| Formula | Symmetry | Functional | Remark | Result |
|---|---|---|---|---|
| NaLiRuCl6 | No. 163 | DFT (r2SCAN) | - | unit cell volume (Z = 2) 413.6 Å³ |
| rock salt ScN | - | DFT (r2SCAN) | - | unit cell volume 91.01 Å³; number of atoms in the cell 8; volume per atom 11.38 Å³ |
| BaGe2NbN5 | No. 4 | DFT (r2SCAN) | - | unit cell volume (Z = 2) 281.7 Å³; volume per atom 15.65 Å³ |
| CsZr22Si16Te4 | No. 65 | DFT (r2SCAN) | - | unit cell volume 1815 Å³; number of formula units Z 2; volume per atom 21.10 Å³ |
| LaYAl2O6 | No. 121 | SevenNet-l3i5 (machine-learned potential) | - | unit cell volume 215.5 Å³; number of formula units Z 2 |
| IrBi3 | No. 62 | DFT (LDA) | - | unit cell volume 420.8 Å³; number of atoms in the cell 16 |
| SrIr4B4 | No. 86 | DFT (r2SCAN) | - | unit cell volume (18 atoms) 234.4 Å³ |
| W2Ta3Ni | P4/mmm | DFT (PBEsol) | - | unit cell volume (Z = 1) 94.46 Å³ |
| Ba4H4IBr3 | No. 107 | PET-MAD-S 1.6 (machine-learned potential) | - | unit cell volume 632.3 Å³; number of atoms in the cell 24 |
| BiGaWO6 | No. 149 | DFT (LDA) | - | unit cell volume (9 atoms) 111.1 Å³ |
| Al4Se3S | No. 156 | PBE+D3(BJ) | doubtful | unit cell volume (8 atoms) 190.0 Å³; volume per atom 23.74 Å³ |
| ZrAl4C4 | No. 164 | DFT (r2SCAN) | - | unit cell volume 212.6 Å³; number of atoms in the cell 18 |
| V5Ga4 | No. 139 | DFT (PBEsol) | - | unit cell volume (Z = 2) 246.7 Å³ |
| CdLaAu2Zn2 | No. 164 | SevenNet-l3i5 (machine-learned potential) | - | unit cell volume (6 atoms) 127.2 Å³ |
| Pd37Se30 | Pm-3m | DFT (r2SCAN) | - | unit cell volume 1241 Å³; number of atoms in the cell 67 |
| MoO3·H2O | No. 14 | r²SCAN+rVV10 | - | unit cell volume 285.9 Å³; number of formula units Z 4 |
| LiVC2O6 | No. 148 | DFT (PBEsol) | - | unit cell volume (hexagonal axes) 273.8 Å³; number of formula units Z 3 |
| Fe5S4 | I4/m | r²SCAN+rVV10 | - | unit cell volume 268.8 Å³; number of formula units Z 2 |
| TaZr3C4 | P-6m2 | MACE-MPA-0 (machine-learned potential) | - | unit cell volume 116.9 Å³; number of atoms in the cell 8; volume per atom 14.61 Å³ |
| Ti2Mo2GeSi | P4mm | SevenNet-l3i5 (machine-learned potential) | - | unit cell volume 90.73 Å³; number of formula units Z 1 |
| URh2Zn20 | No. 227 | DFT (r2SCAN) | - | unit cell volume (Z = 8) 2791 Å³ |
| GaHfN | Cmcm | DFT (r2SCAN) | - | unit cell volume 191.5 Å³; number of atoms in the cell 12 |
| rhombohedral Ni3S2 | - | HSE06+D3 | D3 may have made this false | unit cell volume (hexagonal axes, Z = 3) 188.1 Å³; volume per atom 12.54 Å³ |
| Sc2GaC | No. 160 | DFT (r2SCAN) | - | unit cell volume (hexagonal axes, 12 atoms) 205.6 Å³ |
| AcTiO3 | No. 221 | DFT (r2SCAN) | - | unit cell volume 63.80 Å³; number of formula units Z 1 |
| SrCuSeF | No. 129 | DFT (r2SCAN) | - | unit cell volume 145.1 Å³; number of atoms in the cell 8 |
| RuCoGe2Si2 | No. 166 | DFT (PBEsol) | - | unit cell volume (hexagonal axes) 261.4 Å³; number of formula units Z 3 |
| MgVO3 | Cmcm | r²SCAN+rVV10 | - | unit cell volume (20 atoms) 275.5 Å³; volume per atom 13.78 Å³ |
| SrNiO3 | No. 140 | DFT (r2SCAN) | - | unit cell volume (20 atoms) 219.4 Å³ |
| rhombohedral LaAlO3 | R-3c | BLYP | - | unit cell volume (hexagonal axes) 345.0 Å³; number of atoms in the cell 30 |
| SrAu2CuGe | No. 44 | DFT (PBEsol) | - | unit cell volume 202.9 Å³; number of atoms in the cell 10; volume per atom 20.29 Å³ |
| PON | Cc | hybrid DFT (HSE06) | - | unit cell volume 153.2 Å³; number of formula units Z 4; volume per atom 12.77 Å³ |